Simulation summary

hexagonal Nb2Cu3Al (P6_3/mmc) was studied in vdW-DF2, where its magnetization M equals 0.0 μB per atom.
Within r²SCAN+SOC, trigonal Fe2Ga2S5 (P-3m1) (remark: not the ground state) is found to have a magnetization M of 0.9 μB per atom.
Within DFT (r2SCAN), orthorhombic V6Al2C (Immm) is found to have a magnetization M of 0.0 μB per atom.
Within DFT (r2SCAN), orthorhombic Ba3Sr2Mg3 (Immm) is found to have a magnetization M of 0.0 μB per atom.
Within vdW-DF2, orthorhombic Li4FeN2 (Immm) (remark: doubtful: this method may have relaxed the cell to another structure than the given one) is found to have a magnetization M of 0.2 μB per atom.
Within DFT (r2SCAN), hexagonal Hf4Ta2GaC5 (P6_3/mmc) is found to have a magnetization M of 0.0 μB per atom.
Within DFT (r2SCAN), C15 NaPt2 (Fd-3m) is found to have a magnetization M of 0.0 μB per atom.
tetragonal CoNi6Cu (P4/mmm) was studied in DFT (r2SCAN), where its magnetization M equals 0.7 μB per atom.
trigonal Ga2Se3 (P-3m1) was studied in HSE06+D3, where its magnetization M equals 0.0 μB per atom.
tetragonal FeZn3Te4 (P-42m) was studied in hybrid DFT (HSE06), where its magnetization M equals 0.0 μB per atom.
Within r²SCAN+rVV10, tetragonal Li5In10As (P4/mmm) is found to have a magnetization M of 0.0 μB per atom.
Within r²SCAN+rVV10, triclinic C13H7Cl2N2O2 (P-1) is found to have a magnetization M of 0.0 μB per atom.
Ni13CoIr2 (P4/mmm) was studied in DFT (r2SCAN), where its magnetization M equals 0.7 μB per atom.
cubic NbNOF6 (I2_13) was studied in r²SCAN+rVV10, where its magnetization M equals 0.0 μB per atom.
Within DFT-PBEsol, AlB2-type CrB2 (P6/mmm) (sheared by +2.25% between the [1-100] and [11-20] axes) is found to have a magnetization M of 0.2 μB per atom.
Within r²SCAN+U, monoclinic Na2Li2NpO4 (C2/m) is found to have a magnetization M of 0.0 μB per atom.